We ran DFT (PBEsol) on Mg4SSe2Te (P-4m2) and found that its minimum optical phonon frequency ω_min at the Γ point (imaginary modes negative) is 47.22 1/cm, its mean electronic dielectric constant ε∞ is 4.921, its orientation-averaged phonon thermal conductivity at room temperature is 6.923 W/mK, its κL perpendicular to c at room temperature is 8.201 W/mK, its lattice thermal conductivity parallel to c (300 K) is 4.368 W/mK and its direction-averaged lattice contribution to the thermal conductivity at room temperature with every element isotopically pure is 7.190 W/mK.
We ran SevenNet-l3i5 (machine-learned potential) on Cs2AlH5 (P4/mmm, #123) and found that its minimum optical phonon frequency ω_min at the Γ point (imaginary modes negative) is -333.5 1/cm.
When InAl3As2Sb2 (R3m) is calculated with DFT-LDA, the minimum optical phonon frequency ω_min at the Γ point (imaginary modes negative) is 40.37 1/cm.
When zinc-blende GaAs (F-43m) (+3.6% uniaxial strain along [111], other dimensions held) is calculated with Tersoff (force field), the minimum optical phonon frequency ω_min at the Γ point (imaginary modes negative) is 330.0 1/cm.
When NaRuF6 (R-3, #148) is calculated with AM05, the minimum optical phonon frequency ω_min at the Γ point (imaginary modes negative) is 79.20 1/cm.
When CsRb2K2H5 (C2/m) is calculated with DFT (PBEsol), the minimum optical phonon frequency ω_min at the Γ point (imaginary modes negative) is 46.05 1/cm.
We ran hybrid DFT (HSE06) on Ca2SF2 (P-3m1, #164) (strained +4.5% in shear between [0001] and [1-100]) and found that its minimum optical phonon frequency ω_min at the Γ point (imaginary modes negative) is 145.2 1/cm.
When Pb3Sn3S4Se2 (P3m1) is calculated with DFT (r2SCAN), the minimum optical phonon frequency ω_min at the Γ point (imaginary modes negative) is -51.71 1/cm.
We ran DFT (r2SCAN) on Ga3AlAsSb2P (Pm) and found that its minimum optical phonon frequency ω_min at the Γ point (imaginary modes negative) is 57.47 1/cm.
When SrAg6F8 (R-3, #148) (+3% axial strain along [1-100] at fixed cross-section) is calculated with DFT (PBEsol), the minimum optical phonon frequency ω_min at the Γ point (imaginary modes negative) is 38.66 1/cm.
When Bi2Br4ICl (Cm, #8) is calculated with MACE-MPA-0+D3(BJ) (machine-learned potential), the minimum optical phonon frequency ω_min at the Γ point (imaginary modes negative) is 33.74 1/cm.
When MgLiCuZn (F-43m, #216) is calculated with PET-MAD-S 1.6 (machine-learned potential), the minimum optical phonon frequency ω_min at the Γ point (imaginary modes negative) is 86.94 1/cm.
When Cu2CdGeSe3Te (Cm, #8) (uniaxial [010] strain of -0.5%) is calculated with DFT (PBEsol), the minimum optical phonon frequency ω_min at the Γ point (imaginary modes negative) is 43.22 1/cm.
When Pt2Ti3Si4 (P3m1) is calculated with PET-OMat-S (machine-learned potential), the minimum optical phonon frequency ω_min at the Γ point (imaginary modes negative) is 68.67 1/cm.
When SiGe (P-6m2, #187) (+0.75% (10-10) biaxial strain) is calculated with DFT (r2SCAN), the minimum optical phonon frequency ω_min at the Γ point (imaginary modes negative) is 66.61 1/cm.
When La2Mn2O3Te2 (I4/mmm, #139) ((100) biaxial strain, ε∥ = -2.4%, ε⊥ = 0) is calculated with hybrid DFT (HSE06), the minimum optical phonon frequency ω_min at the Γ point (imaginary modes negative) is 70.64 1/cm.
We ran PET-MAD-S 1.6 (machine-learned potential) on Ac2Lu2Te5S (Cm) (-2.4% biaxial strain in the (010) plane, other dimensions held) and found that its minimum optical phonon frequency ω_min at the Γ point (imaginary modes negative) is 41.15 1/cm.
We ran DFT (r2SCAN) on ScSbO4 (Cmmm, #65) (uniaxial [010] strain of +1.6%) and found that its minimum optical phonon frequency ω_min at the Γ point (imaginary modes negative) is 127.9 1/cm, its orientation-averaged phonon thermal conductivity at room temperature is 32.61 W/mK and its direction-averaged lattice contribution to the thermal conductivity at room temperature with every element isotopically pure is 32.79 W/mK.
When Ge3SbGaTe6 (R3m, #160) is calculated with r2SCAN+rVV10, the minimum optical phonon frequency ω_min at the Γ point (imaginary modes negative) is 15.37 1/cm.
We ran CHGNet 0.3.0+D3(BJ) (machine-learned potential) on Cs2SeI4 (I4/mmm, #139) ((001) biaxial strain, ε∥ = +2.4%, ε⊥ = 0) and found that its minimum optical phonon frequency ω_min at the Γ point (imaginary modes negative) is -27.27 1/cm.
When HgCd5S2Te4 (P3m1, #156) is calculated with DFT (r2SCAN), the minimum optical phonon frequency ω_min at the Γ point (imaginary modes negative) is 16.08 1/cm, the orientation-averaged phonon thermal conductivity at room temperature is 1.417 W/mK, the κL perpendicular to c at room temperature is 1.609 W/mK and the direction-averaged lattice contribution to the thermal conductivity at room temperature with every element isotopically pure is 1.427 W/mK.
We ran DFT (PBEsol) on NiCu2Sn4 (C2/m, #12) and found that its minimum optical phonon frequency ω_min at the Γ point (imaginary modes negative) is 73.76 1/cm.
We ran Stillinger-Weber (force field) on zinc-blende ZnS (F-43m) (+0.8% biaxial strain in the (110) plane) and found that its minimum optical phonon frequency ω_min at the Γ point (imaginary modes negative) is 469.4 1/cm.
We ran DFT (PBEsol) on Ti3CuAl2 (P3m1) and found that its minimum optical phonon frequency ω_min at the Γ point (imaginary modes negative) is 75.95 1/cm.
We ran hybrid DFT (HSE06) on ZrRhNiCu (Pmmm) (+1.5% uniaxial strain along [001]) and found that its minimum optical phonon frequency ω_min at the Γ point (imaginary modes negative) is 141.4 1/cm.
When Cd3In3P3Se2S (Cm) (at 1.5 GPa) is calculated with DFT (r2SCAN), the minimum optical phonon frequency ω_min at the Γ point (imaginary modes negative) is 42.13 1/cm.
We ran DFT (PBEsol) on TaAlW6 (P4/mmm) and found that its minimum optical phonon frequency ω_min at the Γ point (imaginary modes negative) is 104.2 1/cm, its e-ph resistivity at room temperature (I ∥ ab) is 24.70 μΩ cm, its c-axis ρe-ph at room temperature is 22.65 μΩ cm, its e-ph coupling constant is 0.563 and its electron MFP at room temperature is 4.893 nm.
We ran DFT (PBEsol) on Sr6Cu2AuBi3 (Immm, #71) and found that its minimum optical phonon frequency ω_min at the Γ point (imaginary modes negative) is 32.54 1/cm.
We ran DFT (PBEsol) on SrTaP2O8 (C2/m, #12) (+1% (001) biaxial strain) and found that its minimum optical phonon frequency ω_min at the Γ point (imaginary modes negative) is 39.03 1/cm.
When TiGaAs (P4/nmm, #129) is calculated with PET-OMat-S (machine-learned potential), the minimum optical phonon frequency ω_min at the Γ point (imaginary modes negative) is 77.76 1/cm.
We ran HISS on LiZn2GaSe4 (I-42m, #121) and found that its minimum optical phonon frequency ω_min at the Γ point (imaginary modes negative) is 79.55 1/cm.
When GeSn4SeTe4 (I4mm, #107) is calculated with PET-OMAD-S (machine-learned potential), the minimum optical phonon frequency ω_min at the Γ point (imaginary modes negative) is -71.23 1/cm.